DFT results

Within r2SCAN, YCu2F8 (I422) is found to have a states at the Fermi level of 0.59 per eV per atom. Within WC, H4CrO2Cl2 (C2/m) (spins parallel) is found to have a largest spin moment on one atom of 2.991 μB. Within SOGGA11, Al3Ga4P3Sb4 (R3m, rhombohedral) is found to have a formation energy of -0.20 eV/atom. SrLi2GeS2Se2 (C2) was studied in MS0, where its volume equals 22.8 Å³/atom. Within r2SCAN+rVV10 with HSE06 band edges, a film of Sr2Ru3O10 (110) on hexagonal molybdenum ditelluride (0001) (remark: this method failed a lab check: a barrier's change between two metals on one substrate) is found to have an electron barrier of 0.878 eV and a hole barrier of 0.330 eV. Within r2SCAN, Sc at infinite dilution in CuPZr4 (P4/mcc, tetragonal) (remark: it replaces Zr; with a chemical potential of -0.06 eV for the replaced atom) is found to have a heat of solution from its element of 0.14 eV. Mn3Pt7 (C2/m, monoclinic) was studied in r2SCAN, where its calculated band gap equals 0.00 eV. The (0001) surface plane of MnO6Pd2 (P-31m, trigonal) (3 O termination above MnPd2) was studied in r2SCAN+rVV10, where its surface energy equals 0.22 J/m2. Within r2SCAN+rVV10, Li8Po3Te (Pm-3m, cubic) is found to have a mean electron effective mass of 0.33 m_e. Within r2SCAN, SiTi2 (I4/mcm, tetragonal) is found to have a plasma energy of 3.1 eV, a root mean square Fermi speed of 0.37 ×10⁶ m/s, a coupling weighted logarithmic mean phonon energy of 26 meV, a coupling weighted root mean square phonon energy of 28 meV, a lambda times mean square phonon energy of 190 meV² and a phonon energy below which half of lambda lies of 25 meV. C10H12CoNO7P (P-1, triclinic) was studied in r2SCAN+rVV10, where its mean electron effective mass equals 4.90 m_e. Within LDA, quaternary Heusler CoCrFeGe is found to have a lowest optical phonon at the zone centre (negative if imaginary) of 233.7 cm⁻¹. Within r2SCAN, In3ZnZr12 (P4/mmm, tetragonal) is found to have a mean Bader basin volume (Zr) of 20.1 Å³, a mean Bader basin volume (Zn) of 23.2 Å³ and a mean Bader basin volume (In) of 28.4 Å³. Within r2SCANh, CdGeSe3Sn3Te2 (P3m1, trigonal) is found to have a volume of 29.4 Å³/atom. diamond (110) covered by YIr2 was studied in r2SCAN, where its interface energy equals 4.55 J/m². Within r2SCAN+rVV10, BiInTe (Pnma, orthorhombic) is found to have a shear modulus of 14.7 GPa, a Young's modulus of 36.9 GPa, a Poisson ratio of 0.25, a density of 7.23 g/cm³, a hydrostatic bulk modulus of 21.4 GPa and a universal anisotropy index of 2.5.